formula	space group	system	functional	remark	result
Li8SnO6	R-3	-	r2SCAN meta-GGA	-	gravimetric heat capacity at constant volume (298 K) 0.991 J/g·K
cubic K₂Sn₂O₃	-	-	r2SCAN meta-GGA	signs depend on the cell's orientation	41 component of the linear electro-optic tensor r 0.46 pm/V
MgCd₄Se₅	I-4, tetragonal	selenium monovacancy, 2c site (0, 0.5, 0.25)	r²SCAN+rVV10 with HSE06 band edges	further charges may be stable	(2+/0) CTL above the VBM 1.08 eV; (2+/0) CTL below the CBM 0.86 eV
Sr₂MnPbTe₄	P2/m, monoclinic	-	DFT (PBEsol)	-	average volume per atom 32.3 A^3/atom
(2-1-11) Co₁₅Ni₂Pd surface	P-31m, trigonal	-	r2SCAN meta-GGA	-	E_surf 2.35 J m⁻²
Ca₂NiAu₃Al₄	P-4m2, tetragonal	-	r2SCAN meta-GGA	-	worst-axis resistivity scaling figure of merit ρ0 × λ 42.4 ×10⁻¹⁶ Ω m²
SiO₂(amorphous)/HfO₂(largely crystalline) with a layer of 50% Ce–50% Sr mixed oxide	-	-	r²SCAN with HSE06's opening	a learned potential made the glass	theoretical slab bandgap 2.718 eV
B₄Se₄Cl₃F	Amm2, orthorhombic	-	rVV10	-	direction-averaged hole mass mh (harmonic mean) 0.743 m_0; maximum zone-centre phonon frequency ω_max of the modelled cell 1255 cm-1; enthalpy of mixing ΔH_mix from the Amm2 end members BSeF and BSeCl -0.725 meV atom⁻¹
Cs₅InCl₆	C2/m, monoclinic	-	r²SCAN+rVV10 shifted to the HSE06 gap	-	long-wavelength index of refraction 1.67; electronic part of the relative permittivity (εel) 2.80; refractive index n (λ = 589 nm) 1.71; static electronic birefringence 0.001; refractive-index anisotropy at 589 nm 0.001; Abbe no. 28
RbKMgCl₄	I4mm, tetragonal	-	rSCAN	-	average volume per atom 27.8 A^3/atom
(100) MgNiO₃ surface	Pnma, orthorhombic	slab thickness = 10.2 Å	PBEsol+DMFT	-	highest long-lived on-site d-electron moment in the paramagnetic (PM) phase 0.068 μ_B; largest instantaneous d-electron local moment 1.237 μ_B
Sc₄Pt₂AgAu	R-3m, rhombohedral	-	r2SCAN meta-GGA	-	interband ε2 at 3 eV 5.2; interband ε2 at 5 eV 13